DFT results

Task: estimate the r2SCAN meta-GGA result for LuHCl [R-3m].
Answer: ρ<sub>a</sub>(300 K) 63 uOhm cm and electrical resistivity along the c axis at 300 K 3700 uOhm cm

Task: estimate the r2SCAN meta-GGA result for TiNb<sub>5</sub>Ir<sub>2</sub> [No. 115].
Answer: ρ<sub>a</sub>(300 K) 24 uOhm cm and electrical resistivity along the c axis at 300 K 22 uOhm cm

Q: What does r2SCAN meta-GGA give for LaRhSi<sub>2</sub> [No. 63]?
A: The ρ<sub>a</sub>(300 K) is 32 uOhm cm, the 300 K resistivity in the b direction is 110 uOhm cm and the electrical resistivity along the c axis at 300 K is 25 uOhm cm.

Q: What does r2SCAN meta-GGA give for TiAs [P63/mmc]?
A: The ρ<sub>a</sub>(300 K) is 33 uOhm cm and the electrical resistivity along the c axis at 300 K is 46 uOhm cm.

Q: What does r2SCAN meta-GGA give for NdRh2P2 [P4/nmm]?
A: The ρ<sub>a</sub>(300 K) is 41 uOhm cm and the electrical resistivity along the c axis at 300 K is 83 uOhm cm.

Q: What does r2SCAN meta-GGA give for AlTi3N2 [P63/mmc]?
A: The ρ<sub>a</sub>(300 K) is 61 uOhm cm and the electrical resistivity along the c axis at 300 K is 72 uOhm cm.

Task: estimate the r2SCAN meta-GGA result for MoP [No. 187].
Answer: ρ<sub>a</sub>(300 K) 12 uOhm cm and electrical resistivity along the c axis at 300 K 9.1 uOhm cm

Q: What does r2SCAN meta-GGA give for Ti<sub>2</sub>Ir<sub>3</sub>In<sub>2</sub> [No. 166]?
A: The ρ<sub>a</sub>(300 K) is 22 uOhm cm and the electrical resistivity along the c axis at 300 K is 16 uOhm cm.

Task: estimate the r2SCAN meta-GGA result for YPdCuSi<sub>2</sub> [No. 119].
Answer: ρ<sub>a</sub>(300 K) 14 uOhm cm and electrical resistivity along the c axis at 300 K 8.2 uOhm cm

Q: What does PBEsol with spin–orbit coupling give for NaBi [P4/mmm]?
A: The ρ<sub>a</sub>(300 K) is 16 uOhm cm and the electrical resistivity along the c axis at 300 K is 63 uOhm cm.

Task: estimate the r2SCAN meta-GGA result for TaPt<sub>3</sub> [No. 59].
Answer: ρ<sub>a</sub>(300 K) 25 uOhm cm, 300 K resistivity in the b direction 28 uOhm cm and electrical resistivity along the c axis at 300 K 67 uOhm cm

Task: estimate the DFT (PBEsol) result for MnFe<sub>3</sub>Al<sub>2</sub> [No. 65].
Answer: ρ<sub>a</sub>(300 K) 28 uOhm cm, 300 K resistivity in the b direction 36 uOhm cm and electrical resistivity along the c axis at 300 K 23 uOhm cm

Q: What does r2SCAN meta-GGA give for Ti<sub>4</sub>GaN<sub>2</sub> [No. 63]?
A: The ρ<sub>a</sub>(300 K) is 19 uOhm cm, the 300 K resistivity in the b direction is 77 uOhm cm and the electrical resistivity along the c axis at 300 K is 53 uOhm cm.

Q: What does r2SCAN meta-GGA give for TbNi4B [P6/mmm]?
A: The ρ<sub>a</sub>(300 K) is 30 uOhm cm and the electrical resistivity along the c axis at 300 K is 10 uOhm cm.

Task: estimate the r2SCAN meta-GGA result for WMo [No. 65].
Answer: ρ<sub>a</sub>(300 K) 5.4 uOhm cm, 300 K resistivity in the b direction 5.3 uOhm cm and electrical resistivity along the c axis at 300 K 5.3 uOhm cm

Q: What does r2SCAN meta-GGA give for SrMgPd [No. 62]?
A: The ρ<sub>a</sub>(300 K) is 13 uOhm cm, the 300 K resistivity in the b direction is 11 uOhm cm and the electrical resistivity along the c axis at 300 K is 18 uOhm cm.